Computed values

Crystal, Space group, Method, Remark, Result
Ba4N2HI, "R-3m, No. 166", r²SCAN+rVV10, -, unit cell volume (hexagonal axes) 655.9 Å³; number of atoms in the cell 24
FeGaAl, "Pmmm, No. 47", r2SCAN meta-GGA, doubtful, volume of the unit cell 46.45 Å³; number of atoms in the cell 3
BaCuRuAs2, "I-4m2, No. 119", DFT-LDA, -, cell volume V (Z = 2) 202.4 Å³; volume per atom 20.24 Å³
Ga5Al2P3Sb4, "R3m, No. 160", GAM, -, "unit-cell volume (hexagonal axes, 42 atoms) 1114 Å³"
LuCu3P2, P-3m1, rev-vdW-DF2, -, volume of the conventional unit cell 87.08 Å³; number of formula units Z 1
Sn2Ge2RuP4, "P1, No. 1", HSE06 hybrid DFT, -, cell volume V 179.0 Å³; number of atoms in the cell 9; volume per atom 19.89 Å³
As2Sb2S3Te3, Cm, PET-OMat-S (machine-learned potential), doubtful: it relaxed to a cell whose proportions differ from the given one's by over 8%, unit cell volume 610.1 Å³; number of formula units Z 2
RuAl, R-3m, SCAN, -, "unit cell volume (hexagonal axes, 6 atoms) 78.33 Å³; volume per atom 13.06 Å³"
LiFePO4, "I-4, No. 82", DFT (PBEsol), -, unit cell volume 167.0 Å³; number of formula units Z 2; volume per atom 11.93 Å³
HfZr2Rh2NiAl3, "Amm2, No. 38", MACE-MPA-0 (machine-learned potential), -, conventional cell volume (18 atoms) 299.9 Å³
Ni9Al3C, "P4/mmm, No. 123", DFT (PBE), -, volume of the conventional unit cell 143.5 Å³; number of formula units Z 1
BaGa, "C2/m, No. 12", SOGGA11, doubtful, volume of the conventional unit cell 366.9 Å³; number of formula units Z 4; volume per atom 45.87 Å³
Li4BeO3, "P-1, No. 2", DFT (PBE), -, unit cell volume 130.7 Å³; number of atoms in the cell 16
MgCdS2, P3m1, PET-OMAD-S (machine-learned potential), -, unit cell volume 94.56 Å³; number of formula units Z 1
Sn3Ti3CoSeS, "P-6, No. 174", r2SCAN meta-GGA, -, cell volume (9 atoms) 168.8 Å³
Hg3SeTe2, P3m1, optB88-vdW, -, unit cell volume (Z = 1) 207.3 Å³